{"formula": "intermetallic Y₆Ru₅Ag", "sg": "No. 71", "xc": "r2SCAN", "λ at the reflectance dip [nm]": 410, "dip reflectivity R_dip [%]": 38}
{"formula": "Ba₂Pt₄InSb₃ (barium platinum indium antimonide)", "sg": "No. 115", "xc": "r2SCAN", "λ at the reflectance dip [nm]": 740, "dip reflectivity R_dip [%]": 52}
{"formula": "intermetallic Ca₂Au₇Sn", "sg": "No. 115", "xc": "r2SCAN", "λ at the reflectance dip [nm]": 420, "dip reflectivity R_dip [%]": 40}
{"formula": "AgCu₃S₃ (silver copper sulfide)", "sg": "No. 148", "xc": "r2SCAN", "λ at the reflectance dip [nm]": 610, "dip reflectivity R_dip [%]": 6}
{"formula": "Mg4IrIn3", "sg": "P4/mmm", "xc": "r2SCAN", "λ at the reflectance dip [nm]": 520, "dip reflectivity R_dip [%]": 71}
{"formula": "intermetallic MgAg₂In", "sg": "No. 194", "xc": "r2SCAN", "λ at the reflectance dip [nm]": 700, "dip reflectivity R_dip [%]": 62}
{"formula": "intermetallic PdCuAuIn", "sg": "No. 216", "xc": "r2SCAN", "λ at the reflectance dip [nm]": 440, "dip reflectivity R_dip [%]": 36}
{"formula": "intermetallic PrNi₂Bi₂", "sg": "No. 129", "xc": "r2SCAN", "λ at the reflectance dip [nm]": 430, "dip reflectivity R_dip [%]": 41}
{"formula": "intermetallic Mg₂RhIn", "sg": "No. 123", "xc": "r2SCAN", "λ at the reflectance dip [nm]": 400, "dip reflectivity R_dip [%]": 53}
{"formula": "CaNi₂P₄ (calcium nickel phosphide)", "sg": "No. 139", "xc": "r2SCAN", "λ at the reflectance dip [nm]": 670, "dip reflectivity R_dip [%]": 38}
{"formula": "intermetallic SrPd₃Al₅", "sg": "No. 63", "xc": "r2SCAN", "λ at the reflectance dip [nm]": 460, "dip reflectivity R_dip [%]": 40}
{"formula": "Y2Cu3Al", "sg": "P63/mmc", "xc": "r2SCAN", "λ at the reflectance dip [nm]": 530, "dip reflectivity R_dip [%]": 56}
{"formula": "Ca₃Pt₂Zn₂P₄ (calcium platinum zinc phosphide)", "sg": "No. 164", "xc": "r2SCAN", "λ at the reflectance dip [nm]": 520, "dip reflectivity R_dip [%]": 23}
{"formula": "Sr₃SnN (strontium tin nitride)", "sg": "No. 221", "xc": "r²SCAN+rVV10", "λ at the reflectance dip [nm]": 710, "dip reflectivity R_dip [%]": 7}
{"formula": "BaLa₂ScO₅ (barium lanthanum scandium oxide)", "sg": "No. 71", "xc": "r2SCAN", "λ at the reflectance dip [nm]": 490, "dip reflectivity R_dip [%]": 11}
{"formula": "intermetallic CaMg₂Zn₉", "sg": "No. 166", "xc": "r2SCAN", "λ at the reflectance dip [nm]": 700, "dip reflectivity R_dip [%]": 66}
{"formula": "intermetallic Ba₄Ag₃Ga", "sg": "No. 25", "xc": "r2SCAN", "λ at the reflectance dip [nm]": 440, "dip reflectivity R_dip [%]": 36}
{"formula": "PdCrO₄ (palladium chromium oxide)", "sg": "No. 109", "xc": "r2SCAN", "λ at the reflectance dip [nm]": 540, "dip reflectivity R_dip [%]": 27}
{"formula": "YMgAlGe₂ (yttrium magnesium aluminum germanide)", "sg": "No. 156", "xc": "r2SCAN", "λ at the reflectance dip [nm]": 550, "dip reflectivity R_dip [%]": 44}
{"formula": "BaPtSb (barium platinum antimonide)", "sg": "No. 194", "xc": "r²SCAN+rVV10", "λ at the reflectance dip [nm]": 410, "dip reflectivity R_dip [%]": 17}
{"formula": "intermetallic La₂Ag₄Zn₃Al", "sg": "No. 115", "xc": "r2SCAN", "λ at the reflectance dip [nm]": 390, "dip reflectivity R_dip [%]": 34}
{"formula": "MgSc2Se3", "sg": "Immm", "xc": "r2SCAN", "λ at the reflectance dip [nm]": 530, "dip reflectivity R_dip [%]": 5}
{"formula": "intermetallic BaPdPtSn₂", "sg": "No. 119", "xc": "r2SCAN", "λ at the reflectance dip [nm]": 540, "dip reflectivity R_dip [%]": 35}
{"formula": "intermetallic Y₂RhIrAl₄", "sg": "No. 38", "xc": "r2SCAN", "λ at the reflectance dip [nm]": 460, "dip reflectivity R_dip [%]": 44}